First-principles data

PET-OMAD-S (machine-learned potential) run on ZrNbAs [P4/nmm] finished: cell volume V (6 atoms) = 107.5 Å³
DFT-r2SCAN run on AuGa₅Ti₆ [Immm] finished: cell volume V (24 atoms) = 377.5 Å³
r2SCANh run on Ac₃N₃O₄ [Cmmm] finished: cell volume V = 364.0 Å³, number of formula units Z = 2
r2SCAN+rVV10 run on HfNb₂Te₂ [I4/mmm] finished: cell volume V = 229.7 Å³, number of atoms in the cell = 10
DFT (LDA) run on InB5Sb6 [P3m1] finished: cell volume V = 239.1 Å³, number of atoms in the cell = 12
DFT (LDA) run on MgPbSSe [P6̄m2] finished: cell volume V (8 atoms) = 242.3 Å³
DFT-PBEsol run on 2H-AuAlO2 [P63/mmc] finished: cell volume V = 88.54 Å³, number of atoms in the cell = 8
DFT-PBEsol run on Ge₂Na₂NiRh [P4̄m2] finished: cell volume V = 110.6 Å³, number of formula units Z = 1